According to r2SCAN, Sr5Pd2Au [I4/mcm] has a volume of the unit cell (32 atoms) of 1022 Å³ and a volume per atom of 31.94 Å³.
At the r2SCAN level, Dy14MgZrSe6S18 [C2] shows a cell volume of 2109 Å³ and a number of formula units Z of 2.
According to PET-MAD-S 1.6 (machine-learned potential), Mg8SiGe3 [Pm-3m] has a volume of the unit cell of 256.7 Å³ and a number of atoms in the cell of 12.
According to r2SCAN, scandium metaphosphate [P-1] has a conventional cell volume (Z = 2) of 393.6 Å³.
According to TM, CaSe3 [Cmcm] has a unit-cell volume (16 atoms) of 414.7 Å³.
According to PBE, HfWO5 [I4mm] has a unit cell volume of 275.9 Å³, a number of atoms in the cell of 14 and a volume per atom of 19.71 Å³.
At the MACE-MPA-0 (machine-learned potential) level, copper scandium oxide [P4/mmm] shows a volume of the conventional unit cell of 42.46 Å³ and a number of atoms in the cell of 4.
At the r2SCAN level, Sr3Ag2In9 [Immm] shows a conventional cell volume (Z = 2) of 740.0 Å³ and a volume per atom of 26.43 Å³.
According to r2SCAN+rVV10, Bi2Ta3Se6 [P63/mcm] has a unit cell volume of 552.6 Å³ and a number of formula units Z of 2.
According to mBEEF, zircon-type lanthanum vanadate has a conventional cell volume (Z = 4) of 365.4 Å³.
At the r2SCAN level, Ru3Ir [P63/mmc] shows a unit cell volume (Z = 2) of 109.3 Å³.
According to PBEsol, Sr4Mg2BiAsSb2 [Pm] has a cell volume V of 319.3 Å³ and a number of formula units Z of 1.
According to PBEsol, LaSc3As4 [Cmmm] has a volume of the conventional unit cell of 352.7 Å³, a number of formula units Z of 2 and a volume per atom of 22.04 Å³.
At the r2SCAN+U level, CuZnPu2O8 [Cmmm] shows a cell volume V of 292.6 Å³ and a number of formula units Z of 2.
At the r2SCAN level, hcp palladium [P63/mmc] shows a cell volume of 30.06 Å³ and a number of atoms in the cell of 2.
At the PBE level, Li3VO4 [I-42m] shows a unit cell volume of 173.9 Å³ and a number of atoms in the cell of 16.